{"formula": "Tc5Si", "sg": "C2/m, no. 12", "xc": "r2SCAN, with independent particles", "thin-film extinction coefficient (k) at λ = 193 nm": 2.58, "film refractive index at 193 nm": 1.11, "layer thickness d (OD = 3, λ = 193 nm) [nm]": 43}
{"formula": "β-NaFeO2-type zinc germanium nitride", "xc": "r2SCAN with the gap of HSE06, with independent particles", "thin-film extinction coefficient (k) at λ = 193 nm": 0.66, "film refractive index at 193 nm": 2.92}
{"formula": "TaNb2O3", "sg": "P4/mmm", "xc": "r2SCAN, with independent particles", "thin-film extinction coefficient (k) at λ = 193 nm": 1.60, "film refractive index at 193 nm": 1.71, "layer thickness d (OD = 3, λ = 193 nm) [nm]": 67}
{"formula": "Np2NiIr3", "sg": "R-3m, no. 166", "xc": "r2SCAN, with independent particles", "thin-film extinction coefficient (k) at λ = 193 nm": 2.21, "film refractive index at 193 nm": 1.44, "layer thickness d (OD = 3, λ = 193 nm) [nm]": 49}
{"formula": "La2Pd11Ga3Th4O10", "sg": "I4/mmm, no. 139", "xc": "r2SCAN, with independent particles", "thin-film extinction coefficient (k) at λ = 193 nm": 1.11, "film refractive index at 193 nm": 2.19}